Calculated properties

| Formula | Symmetry | System | Theory | (PF/τ)_max (300 K) [×10¹⁰ W/(m K² s)] | (PF/τ)_max (600 K) [×10¹⁰ W/(m K² s)] | (PF/τ)_max (900 K) [×10¹⁰ W/(m K² s)] |
|---|---|---|---|---|---|---|
| rock-salt scandium bismuthide | Fm-3m | electron transport | HSE06 with spin–orbit coupling | 0.58 | 1.9 | 5.1 |